Computed values

GaLaOI<sub>2</sub> (P4/nmm); rev-vdW-DF2; total magnetic moment per atom 0.0 μ_B/atom
thallium(I) sulfide (P6<sub>3</sub>mc); DFT (r2SCAN); total magnetic moment per atom 0.0 μ_B/atom